DFT results

crystal; symmetry; system; method; remark; result
PuAmO3; No. 62; -; DFT-r2SCAN; -; magnetisation 1.65 T
InCuSb; No. 216; in the unit cell of AgCuSb; DFT-r2SCAN; doubtful; "density of states within about 0.2 eV of the Fermi level 0.351 states/eV per atom; mean Fermi velocity 10.85 10⁵ m/s"
AuZnGe; No. 216; -; DFT-r2SCAN; -; "colour CIELAB (L*) 75; colour CIELAB (a*) 5; colour CIELAB (b*) -12; colour CIELAB (C*) 13"
CaCuAuSi2; No. 119; -; DFT-r2SCAN; -; "quadrupole coupling size (Cu) 2.62 MHz; highest NQR line (Cu) 1.31 MHz; field gradient Vzz (Si) 0.53 ×10²¹ V/m²"
Ba2CaCu2HgO6 (Hg1212); -; -; DFT-r2SCAN; -; "electron mass (in the ab plane) 0.62 m_e; electron mass (along c) 20 m_e"
Cu6AlO8Cl; R-3m; -; DFT-r2SCAN; -; "resistivity times mean free path along worst axis 206 ×10⁻¹⁶ Ω m²; spin polarisation of current 79 %"
S; No. 15; biaxially strained by -1.5% in the (100) plane; rev-vdW-DF2; -; calculated smallest direct gap 2.017 eV
K2MgFeCl6; No. 12; -; r²SCAN+U; -; "hole mass (along b) 3.3 m_e; hole mass (normal to the ab plane) 3.4 m_e"